compound & space group & theory & result \\
\hline
tetragonal PaCo2Ni & P4/mmm & r2SCAN & unit-cell volume (Z = 1) 54.48 Å³ \\
cubic Cs2PtSe12 & P2_13 & r2SCAN+rVV10 & unit-cell volume (Z = 4) 1989 Å³ \\
monoclinic Be(BF4)F & P2_1 & r2SCAN+rVV10 & unit-cell volume (Z = 2) 151.3 Å³; volume per atom 10.81 Å³ \\
Na2MoO4 & Fd-3m & PBEsol & unit-cell volume 752.1 Å³; number of formula units Z 8 \\